Calculated properties

At the r2SCAN level, Gd2Ir2Be [Immm] shows an absorption of a small sphere in water (400 to 700 nm) of 13 μm²/μm³ and an absorption of a small sphere in water (700 to 1350 nm) of 6.1 μm²/μm³. According to r²SCAN+rVV10, cubic ZrN(100)/rhombohedral NaLuS₂(0001) (remark: this method failed a lab check: work of separation) has a work of separation of 0.55 J/m². According to HSE06, Tl₃Pb₂PuTe₆ [C2/m] has a calculated band gap of 0.00 eV. At the r2SCAN level, ordered LaAg₂Ga₁.₅Al₀.₅ [P4̄m2] shows a plasma frequency of 4.88 eV, a rms Fermi velocity of 5.74 ×10⁵ m/s, a resistivity times mean free path of 13.0 ×10⁻¹⁶ Ω m², a lowest plasma frequency of 4.44 eV, a highest plasma frequency of 5.08 eV and a resistivity times mean free path along best axis of 11.6 ×10⁻¹⁶ Ω m². According to r2SCAN, ScIn(BO₃)₂ [R3̄] (at 600 K) has a median free path (heat carriers) of 24 nm, a median speed (heat carriers) of 3.7 km/s and a median lifetime (heat carriers) of 5.1 ps. At the r2SCAN level, Nb₄InC₂P [P6̄m2] shows an energy of formation of -0.71 eV/atom. According to r²SCAN+rVV10 shifted to the HSE06 gap, CuSeO4·5H2O [P-1] has an onset of direct absorption at 1 per μm of 4.67 eV, a calculated onset above band gap of 0.04 eV, an onset of direct absorption at 10 per μm of 6.90 eV, a direct absorption at 589 nm of 0.00 per μm and an efficiency of an ideal solar cell 0.5 μm thick by direct absorption of 0.0 %. At the r²SCAN+U level, FeGe(BO3)2 [P-1] shows a net moment of 0.00 μB/atom. At the r²SCAN with spin–orbit coupling level, Ba₂Ca₂BiSbS [I4mm] (remark: The undoped crystal's own electrons and holes change the coefficient by 10 μV/K or more up to 10¹⁸ per cm³ at 600 K and up to 10¹⁹ at 900 K, and the second set's often at heavier doping and lower temperature too. Those values hang on the gap, and on giving electrons and holes the same relaxation time. r2SCAN usually makes a gap too narrow. HSE06 gives these bands a gap of 0.56 eV) shows a undoped conductivity over relaxation time (a, 300 K) of 0.00054 ×10¹⁸ per Ω m s, a undoped conductivity over relaxation time (a, 600 K) of 0.085 ×10¹⁸ per Ω m s, a undoped conductivity over relaxation time (a, 900 K) of 0.57 ×10¹⁸ per Ω m s, a undoped conductivity over relaxation time (c, 300 K) of 4.3e-05 ×10¹⁸ per Ω m s, a undoped conductivity over relaxation time (c, 600 K) of 0.0088 ×10¹⁸ per Ω m s and a undoped conductivity over relaxation time (c, 900 K) of 0.068 ×10¹⁸ per Ω m s. At the TM level, AgZrTa [Cmme] shows a calculated band gap of 0.00 eV. According to PBEsol+DMFT, MoGeSi [Imm2] (on the lattice of TiGeSi) has a calculated band gap of 0.00 eV. According to r²SCAN+U, goethite (FeO(OH)) [Pnma] has a Neel temperature of 364 K, a mean field temperature of 594 K, a Curie Weiss temperature of -751 K, a magnon bandwidth of 67 meV, a fastest magnon speed of 23 km/s and a slowest magnon speed of 12 km/s. When it is measured, the Néel temperature is 387 K (goethite, highly crystalline sample). When FeO(OH) (β, I4/m) is measured, the Curie-Weiss temperature is -640 K. According to r²SCAN+rVV10, Pt₇InSb₂ [I4/mmm] has a width of the hyperbolic range of photon energy of 0.00 eV, a chroma C* of 5, a lightness L* of 83, a redness a* of 1, a yellowness b* of 5 and a least plasma energy over polarisations of 4.79 eV. At the r²SCAN, harmonic level, vanadium dioxide(B) shows a top of the phonon spectrum by r2SCAN of 869 cm⁻¹, a lowest phonon among the waves that double the cell (negative if imaginary) by r2SCAN of 71 cm⁻¹, a ratio of the lowest phonon gap's upper edge to its lower (1 if there is no gap) by r2SCAN of 1.28 and a harmonic heat capacity per volume at 298 K by r2SCAN of 2.767 MJ/(m³·K). According to r²SCAN+rVV10, the (010) surface of AcHfPS2 [Pnma] has a surface energy of 0.94 J/m2. According to PBEsol, Sr2Cd3O5 [Immm] has a lowest optical phonon at the zone centre (negative if imaginary) of -155.1 cm⁻¹. According to r²SCAN with HSE06 band edges, interstitial Ca in CaAl4O7 [C2/c] (in the growth that favours it most) (remark: further charges may be stable) has a formation energy with Fermi level at valence band top (charge +2) of -6.72 eV. At the PBEsol level, SbSeO [I4/mmm] (on the lattice of SbSO) shows a lowest optical phonon at the zone centre (negative if imaginary) of 39.44 cm⁻¹. At the r²SCAN+rVV10 level, Cs₂MnAuS₄ [Amm2] shows an energy above hull of 85 meV/atom, a cohesive energy of 3.53 eV/atom, a density of 3.66 g/cm³ and a formation energy with spin-orbit coupling of -0.891 eV/atom. At the r2SCAN level, GaTiN [Pmmn] shows an energy of formation of -1.24 eV/atom. At the LDA level, LiRbS [P4₂/mmc] (remark: doubtful: it includes the strain energy of another functional's geometry) shows an energy of formation of -0.92 eV/atom. At the r²SCAN+rVV10 shifted to the HSE06 gap level, C₆H₄F₈N₂P₄ [P1̄] shows a refractive index at long wavelengths of 1.67, an electronic permittivity of 2.77, a refractive index at 589 nm of 1.70, a birefringence at long wavelengths of 0.072, a birefringence at 589 nm of 0.082 and a Abbe number of 28. According to r²SCAN+rVV10, Cs₆OBr₄ [R3̄c] has an energy above hull of 12 meV/atom, a cohesive energy of 3.05 eV/atom and a density of 4.12 g/cm³. According to r²SCAN+U, ZnCoF₆ [R3̄] has a shear modulus of 34.7 GPa, a Young's modulus of 82.4 GPa, a Poisson ratio of 0.19, a density of 4.40 g/cm³, a hydrostatic bulk modulus of 39.6 GPa and a universal anisotropy index of 2.2.